First-principles data

At the HSE06+SOC level, hole carriers in Ge2TeSe (Pmc21) shows a peak τ-scaled power factor σS²/τ at 300 K of 23 ×10¹⁰ W/(m K² s), a peak τ-scaled power factor σS²/τ at 600 K of 68 ×10¹⁰ W/(m K² s) and a peak τ-scaled power factor σS²/τ at 900 K of 110 ×10¹⁰ W/(m K² s).

According to r2SCAN, TaNbW4Mo2 (P-4m2) has a single-crystal elastic constant C11 of 434 GPa, a single-crystal elastic constant C12 of 224 GPa, a single-crystal elastic constant C13 of 171 GPa, a single-crystal elastic constant C33 of 487 GPa, a single-crystal elastic constant C44 of 105 GPa and a single-crystal elastic constant C66 of 154 GPa.